Calculations on TiNbCN (R3m) with DFT-PBEsol yield a volume of the conventional unit cell (hexagonal axes) of 122.5 Å³ and a number of formula units Z of 3.